First-principles data

Task: estimate the r²SCAN+U result for PtTiF4 [P2_1/m].
Answer: unit cell volume (Z = 12) 1106 Å³

Task: estimate the r2SCAN result for MoReB2 [I4_1md].
Answer: unit cell volume 162.1 Å³, number of formula units Z 4 and volume per atom 10.13 Å³

Task: estimate the PBEsol result for SrPbCu2Sb2 [P-3m1].
Answer: unit cell volume 147.1 Å³ and number of atoms in the cell 6

Q: What does rev-vdW-DF2 give for Pd2AuIn [P4/mmm]?
A: The unit cell volume is 66.83 Å³, the number of formula units Z is 1 and the volume per atom is 16.71 Å³.

Task: estimate the PBEsol result for Sb [P6_3/mmc].
Answer: unit cell volume (2 atoms) 52.36 Å³

Task: estimate the PBE result for TiW2Cu2 [P4/nmm].
Answer: unit cell volume 146.3 Å³ and number of formula units Z 2

Q: What does r2SCAN give for Ni2GaAs [P2_1/c]?
A: The unit cell volume is 214.6 Å³ and the number of formula units Z is 4.

Q: What does HSE12s give for NbZr2C [Cmcm]?
A: The unit cell volume (Z = 4) is 265.7 Å³.

Q: What does HISS give for Mg2CdZn2S5 [I-4m2]?
A: The unit cell volume is 435.3 Å³ and the number of formula units Z is 2.

Task: estimate the PET-OMat-S (machine-learned potential) result for Co4As4SeS3 [R3].
Answer: unit cell volume (hexagonal axes) 535.5 Å³ and number of formula units Z 3

Q: What does r2SCAN give for Pd6Au5As [P4mm]?
A: The unit cell volume is 192.4 Å³ and the number of formula units Z is 1.

Task: estimate the r²SCAN+D3(BJ) result for C6H18N8O6Se2 [P-1].
Answer: unit cell volume (Z = 1) 365.9 Å³